Crystal; Symmetry; Theory; Volume of the unit cell (hexagonal axes) [Å³]; Number of formula units Z
rhombohedral Ni5Cu3; R-3m; SevenNet-0 (machine-learned potential); 265.3; 3